Calculated properties

According to r2SCAN+D3(BJ), Ca₂PF [Pmmn] has a cell volume (8 atoms) of 166.8 Å³. At the DFT (PBEsol) level, BaCaMg [P4/nmm] shows a cell volume (6 atoms) of 237.4 Å³. At the DFT (PBEsol) level, Cs2KLa3Se6 [C2/m] shows a cell volume of 815.6 Å³ and a number of formula units Z of 2. According to DFT-LDA, LiMo₆S₈ [R3̄] has a cell volume (hexagonal axes, 45 atoms) of 774.5 Å³ and a volume per atom of 17.21 Å³. At the SevenNet-l3i5 (machine-learned potential) level, GaAl₃O₆ [R3] shows a cell volume (hexagonal axes) of 271.9 Å³, a number of formula units Z of 3 and a volume per atom of 9.064 Å³. According to MACE-MPA-0 (machine-learned potential), SnCo₄P [P6̄m2] has a cell volume (Z = 1) of 73.51 Å³ and a volume per atom of 12.25 Å³. At the r2SCAN meta-GGA level, Pt₅MgAs [P4/mmm] shows a cell volume of 111.0 Å³, a number of atoms in the cell of 7 and a volume per atom of 15.85 Å³. At the DFT (PBEsol) level, HfZrTa6Ge4 [Amm2] shows a cell volume of 418.1 Å³, a number of atoms in the cell of 24 and a volume per atom of 17.42 Å³. At the r2SCAN meta-GGA level, MoAs [P6̄m2] shows a cell volume (Z = 1) of 32.28 Å³. At the DFT-LDA level, Dy₂O₃ [Ia3̄] shows a cell volume of 1141 Å³ and a number of formula units Z of 16. According to PET-OMat-S+D3(BJ) (machine-learned potential), WMoSe4 [Pmma] has a cell volume (12 atoms) of 238.6 Å³ and a volume per atom of 19.88 Å³. According to DFT (PBEsol), CoSnGe [F4̄3m] has a cell volume (Z = 4) of 202.4 Å³. At the SCAN+rVV10 level, TaTiN [P4/mmm] shows a cell volume (3 atoms) of 37.45 Å³. According to SevenNet-l3i5 (machine-learned potential), GaBi₂ScO₆ [R3] has a cell volume (hexagonal axes, 30 atoms) of 395.6 Å³. According to DFT (PBE), AuRb [Pm3̄m] has a cell volume (2 atoms) of 73.82 Å³. At the HSE06 hybrid DFT level, Mg₂SrP₂ [I4/mmm] shows a cell volume (Z = 2) of 225.7 Å³. At the mBEEF level, Pt₃NaB [P6/mmm] shows a cell volume of 143.0 Å³ and a number of atoms in the cell of 10. At the DFT (PBE) level, BiSr₃N [Pm3̄m] shows a cell volume of 144.7 Å³, a number of atoms in the cell of 5 and a volume per atom of 28.94 Å³. According to r2SCAN meta-GGA, K2Sn2O3 [R-3m] has a cell volume (hexagonal axes, Z = 6) of 1010 Å³ and a volume per atom of 24.05 Å³. At the DFT-LDA level, BiInO₄ [Cmmm] shows a cell volume (Z = 2) of 156.8 Å³. According to MACE-MPA-0+D3(BJ) (machine-learned potential), GeSiO₄ [P312] has a cell volume of 200.7 Å³ and a number of formula units Z of 2. According to DFT (PBEsol), Al₂CuAgTe₄ [I4̄] has a cell volume of 452.9 Å³, a number of atoms in the cell of 16 and a volume per atom of 28.31 Å³. According to DFT-LDA, B20 RhSi [P2₁3] has a cell volume of 100.2 Å³, a number of formula units Z of 4 and a volume per atom of 12.53 Å³. At the r2SCAN meta-GGA level, BaTa₂O₁₁As₂ [R3̄c] shows a cell volume (hexagonal axes) of 1402 Å³ and a number of formula units Z of 6. According to r2SCAN meta-GGA, AlSbO₄ [P4̄2₁m] has a cell volume of 122.6 Å³ and a number of atoms in the cell of 12. According to r2SCAN meta-GGA, MoLiPO [Pmma] has a cell volume (Z = 2) of 114.3 Å³ and a volume per atom of 14.29 Å³. At the optB86b-vdW level, CsInCl4 [P42/nmc] shows a cell volume (Z = 2) of 442.0 Å³. At the DFT-LDA level, CsPSSe2 [Immm] shows a cell volume (Z = 4) of 574.9 Å³. At the r2SCAN+D3(BJ) level, 1T-HfS₂ shows a cell volume (Z = 1) of 67.06 Å³. At the HSE06 hybrid DFT level, FePTe [P2₁/c] shows a cell volume (Z = 4) of 195.0 Å³ and a volume per atom of 16.25 Å³. According to r2SCAN meta-GGA, Be₂NCl [I4̄2d] has a cell volume (Z = 4) of 173.8 Å³. At the DFT (PBEsol) level, CdPb₃SSe₃ [Cm] shows a cell volume (Z = 2) of 417.9 Å³.